Simulation summary

Formula, Symmetry, System, Method, "RPBE E_ads(N2, molecular) [eV]"
Fe2MnSi, P4_2/mmc, (211) face, RPBE, -0.48